First-principles data

With RPBE, we obtain for the (0001) facet of HfCu4In (P-6m2) a ΔE_OH* (RPBE) of -0.46 eV, a chlorine adsorption energy calculated with the RPBE functional of -1.33 eV and a Cl adsorption energy minus OH adsorption energy (RPBE) of -0.87 eV.